r2SCAN+rVV10 run on C6H6ONBr (P21, #4) finished: EFG tensor eigenvalue Vzz for O = 16.3 ×10²¹ V/m², EFG asymmetry (O) = 0.95, O quadrupolar coupling magnitude = 10.1 MHz, highest nuclear quadrupole resonance frequency of oxygen = 2.69 MHz, EFG tensor eigenvalue Vzz for N = -8.52 ×10²¹ V/m², EFG asymmetry (N) = 0.18
r2SCAN+rVV10 with HSE06 band edges run on Zn4Te3Se (P-43m), Se on Zn's site, in the growth that favours it most finished: E_f(q = +2, EF = E_VBM) = 1.85 eV, E_f(q = +1, EF = E_VBM) = 1.86 eV, E_f(q = 0, EF = E_VBM) = 2.12 eV, E_f(q = -1, EF = E_VBM) = 3.76 eV, E_f(q = -2, EF = E_VBM) = 5.08 eV
DFT (r2SCAN) run on Sc2Os3Al (P63/mmc, #194) finished: α²F-weighted log-average phonon energy from r2SCAN = 10.6 meV, defect-free London length λL with the r2SCAN functional = 80 nm, r2SCAN superconducting coherence length in the clean limit = 25 nm, superconducting gap variation over the Fermi surface (r2SCAN) = 50 %, λ⟨ω²⟩ (r2SCAN) = 183 meV²
r2SCAN+rVV10 run on CsAgZnS2 (Cmme, #67) finished: S 3p orbital occupancy per atom = 5.2, occupied S 3p band centre relative to the VBM = -2.33 eV
DFT-PBEsol run on CdHgZn2S4 (Ama2) finished: calculated bandgap = 0.82 eV
DFT (r2SCAN) run on Ca3Pt2Ga2 (Pbcm, #57), neutral point defect V(Pt), Pt-rich growth conditions finished: unrelaxed formation energy E_f = 2.78 eV, change in total magnetic moment = 0.0 μ_B
r2SCAN+rVV10 run on Hg3SeS2 (Cc, #9) finished: elastic stiffness constant C46 = -6.5 GPa
DFT (r2SCAN) run on EuIr4B4 (P42/n) finished: N(EF) = 0.63 per eV per atom
MVS run on ordered MgS0.5Se0.5 (I-42d, #122) finished: calculated smallest valence-to-conduction band gap at the same k-point = 4.234 eV
DFT (r2SCAN) run on Na2SnOsO6 (P21/c, #14) finished: modulus of rigidity = 85 GPa, Young modulus = 213 GPa
DFT (r2SCAN) run on ZrRuPtZn (F-43m, #216) finished: ΔHf = -0.70 eV/atom
r2SCAN+rVV10 run on RaCO3 (Pnma, #62) finished: density ρ = 5.85 g/cm^3, ΔE vs. competing phases = -434 meV atom⁻¹, E_coh = 5.99 eV/atom